HfTiC2 [R-3m]; SevenNet-0 (machine-learned potential); volume of the conventional unit cell (hexagonal axes) 137.3 Å³; number of atoms in the cell 12; volume per atom 11.44 Å³